First-principles data

Crystal	Space group	Theory	Remark	Result
MoNbN2	P4/mmm	PET-OMat-S (machine-learned potential)	-	volume of the unit cell 42.45 Å³; number of atoms in the cell 4; volume per atom 10.61 Å³
K2H4O2BrCl5	P1	PBEsol	-	volume of the unit cell (Z = 1) 343.1 Å³
Sn2O3	C2/m	rVV10	-	volume of the unit cell (Z = 4) 321.5 Å³
AgCu6Ga	Amm2	PET-MAD-S 1.6 (machine-learned potential)	-	volume of the unit cell 201.7 Å³; number of atoms in the cell 16
CdHgZn2Sn4Sb8	C2	r2SCAN	-	volume of the unit cell 1068 Å³; number of formula units Z 2
PdTiSi2	Pmn21	PET-MAD-S 1.6 (machine-learned potential)	-	volume of the unit cell 114.1 Å³; number of formula units Z 2
MoCrO6	Pm	LDA+U	doubtful: it relaxed to a cell whose proportions differ from the given one's by over 8%	volume of the unit cell 110.4 Å³; number of atoms in the cell 8; volume per atom 13.81 Å³
CuAu-ordered In0.5Ga0.5Sb	-	PBEsol	-	volume of the unit cell (4 atoms) 126.1 Å³